* amorphous AgTeSe (atomic ratio Ag:Te:Se = 20:56:24): r2SCAN with HSE06's shift (remark: a learned potential made the glass) optical constant n at 1550 nm 5.080